Simulation summary

Compound, Symmetry, Functional, Monolayer ionization energy [eV], Single-layer electron affinity [eV], Monolayer thickness t (top to bottom atomic plane) [Å], Centre-to-centre layer separation in the crystal [Å], Nearest atom-pair distance across the interlayer gap [Å]
InIBr4, No. 15, r2SCAN+rVV10, 6.82, 4.50, 5.88, 8.84, 3.59